Within r²SCAN, orthorhombic zinc tantalate (ZnTa2O6) is found to have a lattice vibrational entropy at 50 K of 14.4 J/(mol K), a lattice vibrational entropy at 100 K of 47.7 J/(mol K), a lattice vibrational entropy at 200 K of 118.8 J/(mol K), a lattice vibrational entropy at 298 K of 180.0 J/(mol K), a lattice vibrational entropy at 600 K of 314.1 J/(mol K) and a lattice vibrational entropy at 1000 K of 423.0 J/(mol K).
CaZn(CO3)2 [R-3] was studied in r²SCAN, where its isochoric heat capacity CV at T = 50 K equals 26 J/(mol K), its isochoric heat capacity CV at T = 100 K equals 75 J/(mol K), its isochoric heat capacity CV at T = 200 K equals 128 J/(mol K), its isochoric heat capacity CV at T = 298 K equals 157 J/(mol K), its isochoric heat capacity CV at T = 600 K equals 207 J/(mol K) and its isochoric heat capacity CV at T = 1000 K equals 230 J/(mol K).